Calculated properties

Within r2SCAN+rVV10, PtTl$_{2}$Cl$_{6}$ (Fm$\bar{3}$m) is found to have a volume of the unit cell of 910.8 Å³, a number of atoms in the cell of 36 and a volume per atom of 25.30 Å³.